Calculated properties

Within r2SCAN+rVV10, Y8AuSb3Te4 [R-3m, rhombohedral] is found to have a partial DOS of Y 4d states at EF per eV and Y atom of 0.64, a partial DOS of Au 5d states at EF per eV and Au atom of 0.038, a partial DOS of Sb 5s states at EF per eV and Sb atom of 0.003, a partial DOS of Sb 5p states at EF per eV and Sb atom of 0.078, a partial DOS of Te 5s states at EF per eV and Te atom of 0.004 and a partial DOS of Te 5p states at EF per eV and Te atom of 0.064.

Ti4InGaC2 [P-6m2, hexagonal] was studied in r2SCAN meta-GGA, where its partial DOS of Ti 3d states at EF per eV and Ti atom equals 0.50, its partial DOS of In 5s states at EF per eV and In atom equals 0.031, its partial DOS of In 5p states at EF per eV and In atom equals 0.10, its partial DOS of Ga 4s states at EF per eV and Ga atom equals 0.025, its partial DOS of Ga 4p states at EF per eV and Ga atom equals 0.11 and its partial DOS of C 2p states at EF per eV and C atom equals 0.021.

Within r2SCAN meta-GGA, NpNi2Ge2 [I4/mmm, tetragonal] is found to have a partial DOS of Np 6d states at EF per eV and Np atom of 0.65, a partial DOS of Np 5f states at EF per eV and Np atom of 0.50, a partial DOS of Ni 3d states at EF per eV and Ni atom of 0.82, a partial DOS of Ge 4s states at EF per eV and Ge atom of 0.035 and a partial DOS of Ge 4p states at EF per eV and Ge atom of 0.32.

Ti4CuGa [Cmmm] was studied in r2SCAN meta-GGA, where its partial DOS of Ti 3d states at EF per eV and Ti atom equals 0.87, its partial DOS of Cu 3d states at EF per eV and Cu atom equals 0.20, its partial DOS of Ga 4s states at EF per eV and Ga atom equals 0.021 and its partial DOS of Ga 4p states at EF per eV and Ga atom equals 0.71.

SmMgPd [P-62m] was studied in r2SCAN meta-GGA, where its partial DOS of Sm 5d states at EF per eV and Sm atom equals 1.31 and its partial DOS of Pd 4d states at EF per eV and Pd atom equals 0.15.

Ca3Ni2Al2 [Pbcm, orthorhombic] was studied in r2SCAN meta-GGA, where its partial DOS of Ca 3d states at EF per eV and Ca atom equals 0.34, its partial DOS of Ni 3d states at EF per eV and Ni atom equals 0.45 and its partial DOS of Al 3p states at EF per eV and Al atom equals 0.88.

Zr2AgAl [I4/mmm, tetragonal] was studied in r2SCAN meta-GGA, where its partial DOS of Zr 4d states at EF per eV and Zr atom equals 1.23, its partial DOS of Ag 4d states at EF per eV and Ag atom equals 0.087 and its partial DOS of Al 3p states at EF per eV and Al atom equals 0.29.

Within r2SCAN meta-GGA, Sc2Ni2Ga [C2/c, monoclinic] is found to have a partial DOS of Sc 3d states at EF per eV and Sc atom of 0.73, a partial DOS of Ni 3d states at EF per eV and Ni atom of 0.39, a partial DOS of Ga 4s states at EF per eV and Ga atom of 0.019 and a partial DOS of Ga 4p states at EF per eV and Ga atom of 0.55.

LaNiBC [P4/nmm, tetragonal] was studied in r2SCAN meta-GGA, where its partial DOS of La 5d states at EF per eV and La atom equals 0.29, its partial DOS of La 4f states at EF per eV and La atom equals 0.025, its partial DOS of Ni 3d states at EF per eV and Ni atom equals 0.37, its partial DOS of B 2p states at EF per eV and B atom equals 0.096 and its partial DOS of C 2p states at EF per eV and C atom equals 0.10.

FeNb4S8 [P6_3/mmc, hexagonal] was studied in r2SCAN meta-GGA, where its partial DOS of Fe 3d states at EF per eV and Fe atom equals 0.53, its partial DOS of Nb 4d states at EF per eV and Nb atom equals 0.73 and its partial DOS of S 3p states at EF per eV and S atom equals 0.10.

Within r2SCAN meta-GGA, NpCoGe [P-1, triclinic] is found to have a partial DOS of Np 6d states at EF per eV and Np atom of 0.42, a partial DOS of Np 5f states at EF per eV and Np atom of 0.62, a partial DOS of Co 3d states at EF per eV and Co atom of 0.76, a partial DOS of Ge 4s states at EF per eV and Ge atom of 0.009 and a partial DOS of Ge 4p states at EF per eV and Ge atom of 0.37.

Na3Zn2O4 [Pnnm] was studied in r2SCAN meta-GGA, where its partial DOS of Zn 3d states at EF per eV and Zn atom equals 0.23 and its partial DOS of O 2p states at EF per eV and O atom equals 0.76.

Within r2SCAN+rVV10, Cu2InTe2S [Cc, monoclinic] is found to have a partial DOS of Cu 3d states at EF per eV and Cu atom of 0.48, a partial DOS of In 5s states at EF per eV and In atom of 0.013, a partial DOS of In 5p states at EF per eV and In atom of 0.071, a partial DOS of Te 5s states at EF per eV and Te atom of 0.012, a partial DOS of Te 5p states at EF per eV and Te atom of 0.67 and a partial DOS of S 3p states at EF per eV and S atom of 0.43.

SrRuAl11 [C2/m, monoclinic] was studied in r2SCAN meta-GGA, where its partial DOS of Sr 4d states at EF per eV and Sr atom equals 0.32, its partial DOS of Ru 4d states at EF per eV and Ru atom equals 0.60 and its partial DOS of Al 3p states at EF per eV and Al atom equals 0.23.

SrNiCuIn [R3m, rhombohedral] was studied in r2SCAN meta-GGA, where its partial DOS of Sr 4d states at EF per eV and Sr atom equals 0.32, its partial DOS of Ni 3d states at EF per eV and Ni atom equals 0.58, its partial DOS of Cu 3d states at EF per eV and Cu atom equals 0.10, its partial DOS of In 5s states at EF per eV and In atom equals 0.039 and its partial DOS of In 5p states at EF per eV and In atom equals 0.64.

Within r2SCAN meta-GGA, SrAgGa [C2/m, monoclinic] is found to have a partial DOS of Sr 4d states at EF per eV and Sr atom of 0.43, a partial DOS of Ag 4d states at EF per eV and Ag atom of 0.036, a partial DOS of Ga 4s states at EF per eV and Ga atom of 0.030 and a partial DOS of Ga 4p states at EF per eV and Ga atom of 0.48.

Within r2SCAN meta-GGA, Mn3FeAs2 [Ibam, orthorhombic] is found to have a partial DOS of Mn 3d states at EF per eV and Mn atom of 0.30, a partial DOS of Fe 3d states at EF per eV and Fe atom of 0.52, a partial DOS of As 4s states at EF per eV and As atom of 0.004 and a partial DOS of As 4p states at EF per eV and As atom of 0.13.

Within r2SCAN meta-GGA, Sr2CaPd4As3 [P-4m2] is found to have a partial DOS of Sr 4d states at EF per eV and Sr atom of 0.29, a partial DOS of Ca 3d states at EF per eV and Ca atom of 0.16, a partial DOS of Pd 4d states at EF per eV and Pd atom of 0.40, a partial DOS of As 4s states at EF per eV and As atom of 0.039 and a partial DOS of As 4p states at EF per eV and As atom of 0.58.

Within r2SCAN+rVV10, Y6GaSb2 [P-62m, hexagonal] is found to have a partial DOS of Y 4d states at EF per eV and Y atom of 0.92, a partial DOS of Ga 4s states at EF per eV and Ga atom of 0.036, a partial DOS of Ga 4p states at EF per eV and Ga atom of 0.22, a partial DOS of Sb 5s states at EF per eV and Sb atom of 0.007 and a partial DOS of Sb 5p states at EF per eV and Sb atom of 0.088.

Ho3Cu4Sn4 [C2/m, monoclinic] was studied in r2SCAN meta-GGA, where its partial DOS of Ho 5d states at EF per eV and Ho atom equals 0.35, its partial DOS of Cu 3d states at EF per eV and Cu atom equals 0.065, its partial DOS of Sn 5s states at EF per eV and Sn atom equals 0.011 and its partial DOS of Sn 5p states at EF per eV and Sn atom equals 0.17.

EuFe2As2 (europium iron arsenide) [I4/mmm, tetragonal] was studied in r2SCAN meta-GGA, where its partial DOS of Eu 5d states at EF per eV and Eu atom equals 0.14, its partial DOS of Eu 4f states at EF per eV and Eu atom equals 0.36, its partial DOS of Fe 3d states at EF per eV and Fe atom equals 0.22, its partial DOS of As 4s states at EF per eV and As atom equals 0.009 and its partial DOS of As 4p states at EF per eV and As atom equals 0.059.

MgRuZn2 [P4/mmm, tetragonal] was studied in r2SCAN meta-GGA, where its partial DOS of Ru 4d states at EF per eV and Ru atom equals 0.97 and its partial DOS of Zn 3d states at EF per eV and Zn atom equals 0.009.

Ti6RhIr [Cmmm, orthorhombic] was studied in r2SCAN meta-GGA, where its partial DOS of Ti 3d states at EF per eV and Ti atom equals 0.58, its partial DOS of Rh 4d states at EF per eV and Rh atom equals 0.19 and its partial DOS of Ir 5d states at EF per eV and Ir atom equals 0.14.

Within r2SCAN meta-GGA, Ca3Ni2Ge4 [C2/m, monoclinic] is found to have a partial DOS of Ca 3d states at EF per eV and Ca atom of 0.26, a partial DOS of Ni 3d states at EF per eV and Ni atom of 0.50, a partial DOS of Ge 4s states at EF per eV and Ge atom of 0.023 and a partial DOS of Ge 4p states at EF per eV and Ge atom of 0.35.